DFT results

According to r2SCAN, Na2ScPaS4 [P2/m] has a density of states at the Fermi level of 0.40 per eV per atom.
At the r2SCAN level, Pt₆Fe₅W [Cmmm, #65] shows a density of states at the Fermi level of 0.54 per eV per atom.
According to r2SCAN, SrPd3Ge [Imma] has a density of states at the Fermi level of 0.40 per eV per atom.
At the r2SCAN level, YSc2Mg9 [R-3m] shows a density of states at the Fermi level of 0.77 per eV per atom.
According to r2SCAN, PtCeSi₂ [Cmcm, #63] has a density of states at the Fermi level of 0.68 per eV per atom.
According to r2SCAN, Ga₄Ni₅Nb [P4/mmm, #123] has a density of states at the Fermi level of 0.54 per eV per atom.
According to r2SCAN, In₅Pd₃Ca [Cmcm, #63] has a density of states at the Fermi level of 0.35 per eV per atom.
According to r2SCAN, Al₂AuCu₆ [P1̄, #2] has a density of states at the Fermi level of 0.27 per eV per atom.
According to r2SCAN, In₂RuLa₆ [P6̄2m, #189] has a density of states at the Fermi level of 1.15 per eV per atom.
According to r2SCAN, Mo₄WSi₃ [I4/mcm, #140] has a density of states at the Fermi level of 0.51 per eV per atom.
According to r2SCAN, Hf₂PaNa₃S₆ [C2/m, #12] has a density of states at the Fermi level of 0.34 per eV per atom.
At the r2SCAN level, Al₅Ag₂Sr [Immm, #71] shows a density of states at the Fermi level of 0.26 per eV per atom.
According to r2SCAN+rVV10, AlLa₅Se₄ [I4/m, #87] has a density of states at the Fermi level of 0.41 per eV per atom.
At the r2SCAN+rVV10 level, Bi₅La₆Te [C2/m, #12] shows a density of states at the Fermi level of 0.24 per eV per atom.
At the r2SCAN level, PdAu2Al2 [Cmc21] shows a density of states at the Fermi level of 0.29 per eV per atom.
According to r2SCAN, Sc2Co2AgZn5 [P4/mbm] has a density of states at the Fermi level of 0.49 per eV per atom.
According to r2SCAN, La5MnPb3 [Pbcm] has a density of states at the Fermi level of 0.56 per eV per atom.
According to r2SCAN+rVV10, La₈Ge₃PTe₄ [R3̄m, #166] has a density of states at the Fermi level of 0.20 per eV per atom.
At the r2SCAN level, Nb4GeC2S [P-6m2] shows a density of states at the Fermi level of 0.44 per eV per atom.
At the r2SCAN level, Rh₄ScGe₆ [I4̄2m, #121] shows a density of states at the Fermi level of 0.41 per eV per atom.
According to r2SCAN, AlCoPu [Amm2, #38] has a density of states at the Fermi level of 0.68 per eV per atom.
According to r2SCAN, CuRhNiFe [F4̄3m, #216] has a density of states at the Fermi level of 0.33 per eV per atom.
At the r2SCAN level, Co₂TaSc₂ [Immm, #71] shows a density of states at the Fermi level of 0.61 per eV per atom.
At the r2SCAN level, Re₅Dy₁₂C₁₅ [P6̄2m, #189] shows a density of states at the Fermi level of 0.29 per eV per atom.